* Ca2IrH6 (Fm-3m), element: H: PBEsol, harmonic top-to-bottom frequency ratio of the lowest-lying gap in the PBEsol phonon spectrum (1 when there is no gap) 1.19, harmonic ZPVE at the GGA-PBEsol level 140.2 meV/atom, S$_{vib}$ (298 K, PBEsol) 121.5 J/(mol K), normalized first moment of the H partial phonon DOS (PBEsol) 1053 cm⁻¹, PBEsol average force constant of hydrogen 76 N/m, PBEsol rms displacement of H along one axis at 0 K 0.1379 angstrom
* LiNi3O4 (I4/mmm): PBEsol, harmonic top-to-bottom frequency ratio of the lowest-lying gap in the PBEsol phonon spectrum (1 when there is no gap) 1.07, harmonic ZPVE at the GGA-PBEsol level 58.4 meV/atom, S$_{vib}$ (298 K, PBEsol) 152.0 J/(mol K), harmonic lattice specific heat at 298 K computed with the PBEsol functional 163.2 J/(mol K)
* HfPdAu2 (Pmn21), element: Au: PBEsol, harmonic top-to-bottom frequency ratio of the lowest-lying gap in the PBEsol phonon spectrum (1 when there is no gap) 1, harmonic ZPVE at the GGA-PBEsol level 21.4 meV/atom, S$_{vib}$ (298 K, PBEsol) 165.2 J/(mol K), normalized first moment of the Au partial phonon DOS (PBEsol) 105 cm⁻¹, PBEsol average force constant of gold 142 N/m, PBEsol rms displacement of Au along one axis at 0 K 0.0303 angstrom
* B$_{2}$Co$_{2}$U (I4/mmm): PBEsol, harmonic top-to-bottom frequency ratio of the lowest-lying gap in the PBEsol phonon spectrum (1 when there is no gap) 1.17, harmonic ZPVE at the GGA-PBEsol level 56.5 meV/atom, S$_{vib}$ (298 K, PBEsol) 109.5 J/(mol K)
* double perovskite Ba$_{2}$MgMoO$_{6}$: PBEsol, harmonic top-to-bottom frequency ratio of the lowest-lying gap in the PBEsol phonon spectrum (1 when there is no gap) 1.09, harmonic ZPVE at the GGA-PBEsol level 58.9 meV/atom, S$_{vib}$ (298 K, PBEsol) 222 J/(mol K), harmonic lattice specific heat at 298 K computed with the PBEsol functional 200 J/(mol K), octahedral tilt mode frequency (PBEsol, negative if imaginary) 122 cm⁻¹
* Cl$_{3}$Li$_{4}$NbS$_{2}$ (P$\bar{6}$m2): PBEsol, harmonic top-to-bottom frequency ratio of the lowest-lying gap in the PBEsol phonon spectrum (1 when there is no gap) 1, harmonic ZPVE at the GGA-PBEsol level 44.8 meV/atom, S$_{vib}$ (298 K, PBEsol) 246 J/(mol K), harmonic lattice specific heat at 298 K computed with the PBEsol functional 221 J/(mol K)
* GeSbZr (P4/nmm), element: Sb: PBEsol, harmonic top-to-bottom frequency ratio of the lowest-lying gap in the PBEsol phonon spectrum (1 when there is no gap) 1.04, harmonic ZPVE at the GGA-PBEsol level 28.7 meV/atom, S$_{vib}$ (298 K, PBEsol) 102.6 J/(mol K), normalized first moment of the Sb partial phonon DOS (PBEsol) 125 cm⁻¹, PBEsol average force constant of antimony 122 N/m, PBEsol rms displacement of Sb along one axis at 0 K 0.0349 angstrom
* Be$_{13}$Na (Fm$\bar{3}$c), element: Na: PBEsol, harmonic top-to-bottom frequency ratio of the lowest-lying gap in the PBEsol phonon spectrum (1 when there is no gap) 1.02, harmonic ZPVE at the GGA-PBEsol level 89.0 meV/atom, S$_{vib}$ (298 K, PBEsol) 151 J/(mol K), harmonic lattice specific heat at 298 K computed with the PBEsol functional 227 J/(mol K), normalized first moment of the Na partial phonon DOS (PBEsol) 197 cm⁻¹, PBEsol rms displacement of Na along one axis at 298 K 0.096 angstrom
* BiBrO$_{2}$Zn (P4mm): PBEsol, harmonic top-to-bottom frequency ratio of the lowest-lying gap in the PBEsol phonon spectrum (1 when there is no gap) 1, harmonic ZPVE at the GGA-PBEsol level 42.3 meV/atom, S$_{vib}$ (298 K, PBEsol) 153.5 J/(mol K), harmonic lattice specific heat at 298 K computed with the PBEsol functional 109.5 J/(mol K)
* CaNNi (P4/mmm): PBEsol, harmonic top-to-bottom frequency ratio of the lowest-lying gap in the PBEsol phonon spectrum (1 when there is no gap) 1.96, harmonic ZPVE at the GGA-PBEsol level 59.0 meV/atom, S$_{vib}$ (298 K, PBEsol) 68.1 J/(mol K)
* GeIrLa (I4$_{1}$md): PBEsol, harmonic top-to-bottom frequency ratio of the lowest-lying gap in the PBEsol phonon spectrum (1 when there is no gap) 1.5, harmonic ZPVE at the GGA-PBEsol level 22.7 meV/atom, S$_{vib}$ (298 K, PBEsol) 128.1 J/(mol K)
* Ga$_{2}$Na (Imma): PBEsol, harmonic top-to-bottom frequency ratio of the lowest-lying gap in the PBEsol phonon spectrum (1 when there is no gap) 1, harmonic ZPVE at the GGA-PBEsol level 24.4 meV/atom, S$_{vib}$ (298 K, PBEsol) 116.7 J/(mol K)
* B2 RhSc: PBEsol, harmonic top-to-bottom frequency ratio of the lowest-lying gap in the PBEsol phonon spectrum (1 when there is no gap) 1, harmonic ZPVE at the GGA-PBEsol level 33.1 meV/atom, S$_{vib}$ (298 K, PBEsol) 62.2 J/(mol K)
* Na$_{2}$Pb$_{5}$Sn (P4/mmm): PBEsol, harmonic top-to-bottom frequency ratio of the lowest-lying gap in the PBEsol phonon spectrum (1 when there is no gap) 1.56, harmonic ZPVE at the GGA-PBEsol level 14.3 meV/atom, S$_{vib}$ (298 K, PBEsol) 424.8 J/(mol K), harmonic lattice specific heat at 298 K computed with the PBEsol functional 196.8 J/(mol K)
* Li$_{3}$O$_{4}$U (I4/mmm): PBEsol, harmonic top-to-bottom frequency ratio of the lowest-lying gap in the PBEsol phonon spectrum (1 when there is no gap) 1, harmonic ZPVE at the GGA-PBEsol level 58.0 meV/atom, S$_{vib}$ (298 K, PBEsol) 168.0 J/(mol K), harmonic lattice specific heat at 298 K computed with the PBEsol functional 162.4 J/(mol K)
* TiFeH6 (F-43m): PBEsol, harmonic top-to-bottom frequency ratio of the lowest-lying gap in the PBEsol phonon spectrum (1 when there is no gap) 1.24, harmonic ZPVE at the GGA-PBEsol level 164.1 meV/atom, S$_{vib}$ (298 K, PBEsol) 72.0 J/(mol K), harmonic lattice specific heat at 298 K computed with the PBEsol functional 87.2 J/(mol K)